DFT results

| Formula | Symmetry | Functional | Result |
|---|---|---|---|
| monoclinic Sc$_2$NO | C2/m, monoclinic | MACE-MPA-0 (machine-learned potential) | conventional cell volume 90.49 Å³; number of formula units Z 2; volume per atom 11.31 Å³ |
| cubic TiFeCoGa | F$\bar{4}$3m, cubic | DFT (LDA) | volume of the unit cell (Z = 4) 183.8 Å³ |
| monoclinic ScZrTe$_4$ | P2/m, monoclinic | r²SCAN+rVV10 | unit cell volume (Z = 1) 183.3 Å³ |
| GaAl2P2As | I-4m2 | DFT-PBEsol | unit cell volume 253.7 Å³; number of atoms in the cell 12 |